Simulation summary

formula; symmetry; functional; r2SCAN Sommerfeld coefficient [mJ/(mol K²)]
thorium bismuth antimonide (ThBiSb); P4/nmm, no. 129; r²SCAN with the coupling to phonons; 2.78